GdBe2B5O11 (space group Pna21) by r2SCAN meta-GGA → n-type DOS effective mass 47 m_0, N_C (300 K) 8e+21 cm⁻³, energy offset of the next same-spin conduction band 0.00 eV, energy of the opposite-spin conduction band minimum above the CBM 1.12 eV, m_h* 8.1 m_0, density-of-states mass m_d* for holes 10 m_0
WZn2AgO6 (space group C2/m) by r2SCAN meta-GGA → n-type DOS effective mass 8.1 m_0, N_C (300 K) 5.8e+20 cm⁻³, energy offset of the next same-spin conduction band 1.65 eV, m_h* 8.3 m_0, density-of-states mass m_d* for holes 5.9 m_0, effective density of states at the valence band edge at 300 K 3.6e+20 cm⁻³
Mn2AsPO7 (space group Cm) by r2SCAN+U → n-type DOS effective mass 0.48 m_0, N_C (300 K) 8.3e+18 cm⁻³, energy offset of the next same-spin conduction band 1.18 eV, m_h* 13 m_0, density-of-states mass m_d* for holes 15 m_0, effective density of states at the valence band edge at 300 K 1.5e+21 cm⁻³
GdRbSe4 (space group P4/nbm) by r2SCAN+rVV10 → n-type DOS effective mass 2.3 m_0, N_C (300 K) 8.6e+19 cm⁻³, energy offset of the next same-spin conduction band 0.24 eV, m_h* 0.52 m_0, density-of-states mass m_d* for holes 1.2 m_0, effective density of states at the valence band edge at 300 K 3.2e+19 cm⁻³